Simulation summary

* ordered AlP0.6Sb0.4 (I-4m2): DFT-PBEsol formation energy -0.32 eV per atom
* Ta3Nb4Mo (P4/mmm): DFT-r2SCAN mean Bader basin volume (Ta) 18.7 Å³, mean Bader basin volume (Nb) 16.7 Å³, mean Bader basin volume (Mo) 18.7 Å³
* AgInTe4Zn2 (I-42m): DFT-r2SCAN shear modulus 19 GPa, Young's modulus 49 GPa
* Rb2PtAs2 (Cmcm), (100) surface, 6.6 Å film: PET-OMat-S (machine-learned potential) surface energy 0.10 J/m²